Calculations on CsCaBr3 [#194] with PET-OMat-S (machine-learned potential) yield a volume of the unit cell of 400.7 Å³ and a number of formula units Z of 2.

Calculations on ordered HgS0.5Te0.5 [#156] with Stillinger-Weber (force field) yield a volume of the conventional unit cell of 116.0 Å³, a number of atoms in the cell of 4 and a volume per atom of 29.01 Å³.

With DFT (r2SCAN), we obtain for SnSi3 [#115] a volume of the unit cell of 187.4 Å³ and a number of formula units Z of 2.

Calculations on C8H8O3 [#2] with r²SCAN+rVV10 yield a unit-cell volume (38 atoms) of 332.5 Å³.